sillenite Bi12O20Ti, carriers: electrons / hybrid DFT (HSE06) / HSE06 electron effective mass along the lightest direction 0.97 m₀ / HSE06 electron effective mass along the heaviest direction 0.97 m₀ / assured electron DOS mass mde calculated with the HSE06 hybrid functional 1.66 m₀ / Nv*K* (electrons, HSE06) 2.2 / assured Nv*K* for electrons (HSE06) 2.2 / HSE06 minimum direct CB1–CB2 splitting near the CBM 0.00 eV